DFT results

| formula | space group | method | remark | energy of mixing from Ca6Zn5Sn and Li6Zn5Sn in the Immm structure [meV/atom] |
|---|---|---|---|---|
| SnZn5Ca5Li | No. 44 | AM05 | doubtful: the cell and its end members may not have kept one structure | 22.43 |